First-principles data

## Fe5O2F8 in P21
r2SCAN+U results
NN Fe–O separation: 1.82 Å
NN Fe–F separation: 1.99 Å

## Zn3Cr4(PO4)6 in P-1
r2SCAN+U results
NN P–O separation: 1.49 Å
NN Cr–O separation: 1.89 Å
NN Zn–O separation: 1.95 Å

## SrIr2SiAs in I4mm
r²SCAN results
NN Ir–Si separation: 2.37 Å
NN Ir–As separation: 2.50 Å
NN Sr–As separation: 3.21 Å

## SrZr4Te8 in C2/m
r2SCAN+rVV10 results
NN Zr–Te separation: 2.89 Å
NN Sr–Te separation: 3.24 Å

## BaSr8Au4 in C2/m
r²SCAN results
NN Sr–Au separation: 3.11 Å
NN Ba–Sr separation: 4.52 Å

## Mg8PtGe2 in C2/m
r²SCAN results
NN Mg–Pt separation: 2.68 Å
NN Mg–Ge separation: 2.73 Å

## Sr3Cu3Ga in C2/m
r²SCAN results
NN Cu–Ga separation: 2.46 Å
Cu–Cu nearest-neighbor distance: 2.49 Å
NN Sr–Cu separation: 3.02 Å

## RbBiGeO4 in P21/m
r²SCAN results
NN Ge–O separation: 1.73 Å
NN Bi–O separation: 2.16 Å
NN Rb–O separation: 2.81 Å

## Ni2TeSe in R3m
r²SCAN results
NN Ni–Se separation: 2.26 Å
NN Ni–Te separation: 2.46 Å

## RuIn3 in P42/mnm
r²SCAN results
NN Ru–In separation: 2.65 Å

## Ba2CaWN4 in Fddd
r²SCAN results
NN W–N separation: 1.87 Å
NN Ca–N separation: 2.42 Å
NN Ba–N separation: 2.67 Å

## Ac2SiI2 in R-3m
r2SCAN+rVV10 results
NN Ac–Si separation: 3.19 Å
NN Ac–I separation: 3.42 Å

## ScZr2As3 in C2/m
r²SCAN results
NN Zr–As separation: 2.73 Å
NN Sc–As separation: 2.75 Å

## V3SnC2 in P63/mmc
r²SCAN results
NN V–C separation: 2.01 Å
NN V–Sn separation: 2.87 Å

## CuPdSe4 in P2/c
r²SCAN results
NN Cu–Se separation: 2.40 Å
Se–Se nearest-neighbor distance: 2.44 Å
NN Pd–Se separation: 2.46 Å

## Zr3Pd4 in R-3
r²SCAN results
NN Zr–Pd separation: 2.70 Å
Pd–Pd nearest-neighbor distance: 2.77 Å

## hafnium oxide in P21212
r²SCAN results
NN Hf–O separation: 2.00 Å

## MgAg2Ga3 in Cmmm
r²SCAN results
NN Ag–Ga separation: 2.72 Å
NN Mg–Ga separation: 2.81 Å

## RbSrUO4 in I4mm
r2SCAN+U results
NN U–O separation: 2.03 Å
NN Sr–O separation: 2.50 Å
NN Rb–O separation: 2.59 Å

## PuRhGa in P-62m
r²SCAN results
NN Rh–Ga separation: 2.61 Å
NN Pu–Rh separation: 2.89 Å

## ytterbium gallium garnet (Yb3Ga5O12)
r²SCAN results
NN Ga–O separation: 1.84 Å
NN Yb–O separation: 2.32 Å

## UV2O6 in P42/mnm
r2SCAN+U results
NN V–O separation: 1.98 Å
NN U–O separation: 2.06 Å

## La2Cu2Ga3 in Cmcm
r²SCAN results
Ga–Ga nearest-neighbor distance: 2.48 Å
Cu–Cu nearest-neighbor distance: 2.53 Å
NN Cu–Ga separation: 2.55 Å
NN La–Ga separation: 3.07 Å

## Sc2Ga2Al3 in C2/m
r²SCAN results
Ga–Ga nearest-neighbor distance: 2.43 Å
NN Ga–Al separation: 2.57 Å
NN Sc–Ga separation: 2.80 Å

## Mn6VO12 in R-3
r2SCAN+U results
NN V–O separation: 1.87 Å
NN Mn–O separation: 1.89 Å

## Bi4Au3O12 in Im-3
r²SCAN results
NN Au–O separation: 2.00 Å
NN Bi–O separation: 2.27 Å

## Cu2MnBr8 in P-1
r2SCAN+U+rVV10 results
NN Cu–Br separation: 2.36 Å
Br–Br nearest-neighbor distance: 2.43 Å
NN Mn–Br separation: 2.63 Å

## tetragonal spinel zinc manganite
r2SCAN+U results
NN Mn–O separation: 1.93 Å
NN Zn–O separation: 1.97 Å

## BaAu4Al8Ge in P4mm
r²SCAN results
NN Au–Al separation: 2.58 Å
NN Al–Ge separation: 2.67 Å
NN Ba–Ge separation: 3.32 Å

## NiCu2Au8 in C2/m
r²SCAN results
NN Cu–Au separation: 2.69 Å
NN Ni–Au separation: 2.72 Å

## Sr3MgIn2 in Cmmm
r²SCAN results
NN Sr–In separation: 3.45 Å
NN Sr–Mg separation: 3.54 Å

## Ba2MgO2Cl2 in I4/mmm
r²SCAN results
NN Mg–O separation: 2.12 Å
NN Ba–O separation: 2.74 Å
NN Mg–Cl separation: 2.82 Å